cubic RhBiBa$_2$O$_6$ (space group Fm$\bar{3}$m, No. 225) was studied in r2SCAN, where its unscreened plasma energy of free electrons equals 1.58 eV, its lowest plasmon equals 0.90 eV, its width of clear window above plasmon equals 0.62 eV, its sunlight absorbed by an opaque piece equals 66 %, its daylight through a 10 nm film equals 37 % and its mean interband ε2 from 800 to 2500 nm equals 1.5.

The V$_{S}$ defect in rhombohedral HfS$_2$ (space group R$\bar{3}$m, No. 166) (at the chemical potential limit most favorable to the defect) was studied in r2SCAN+rVV10 with HSE06 band edges (remark: further charges may be stable), where its formation energy with Fermi level at valence band top (charge +2) equals -0.95 eV, its formation energy with Fermi level at valence band top (charge +1) equals 0.76 eV and its formation energy with Fermi level at valence band top (charge 0) equals 2.52 eV.

Within PBE0, C on O's site next to interstitial Li in monoclinic HfO2 (space group P21/c) (remark: C_O–Li_i(+5) may not be converged) is found to have a transition level above valence band (+5/+1) of 3.01 eV.

Zr3CoSi3 (space group C2/m) was studied in r2SCAN, where its shear modulus equals 103 GPa, its Young's modulus equals 253 GPa, its Poisson ratio equals 0.23, its density equals 6.00 g/cm³, its hydrostatic bulk modulus equals 156 GPa and its universal anisotropy index equals 0.17.